Calculated properties

When K6Fe2Ge5As7 in Cm is calculated with r²SCAN, the volume of the unit cell (Z = 2) is 1042 Å³.
We ran r2SCAN+rVV10 on cubic PdSiAs in No. 198 and found that its cell volume V (12 atoms) is 208.9 Å³.